According to r2SCAN, Nb5N4 (I4/m, #87) has a volumetric mass density of 8.28 g/cm³, a ΔE vs. competing phases of 115 meV/atom, a cohesive energy per atom of 6.83 eV atom⁻¹ and a total DOS at the Fermi energy of 0.47 per eV per atom. At the r2SCAN level, CaSc3Zn4 (P4/mmm, #123) shows a shortest Sc–Zn distance of 2.87 Å and a shortest Ca–Zn distance of 3.03 Å. According to r2SCAN, Ni3CuGa2 (P4/mmm, #123) has a ρλ product along the least favorable axis of 15.0 ×10⁻¹⁶ Ω m². According to r2SCAN, the (001) surface of CaCrOTe2 (C2/m) (ending in Te over Ca and, on the other side, ending in Te over Cr) has a surface energy averaged over both terminations of 0.32 J m-2 and an average tensile surface stress (τ11 + τ22)/2 of 0.7 N/m.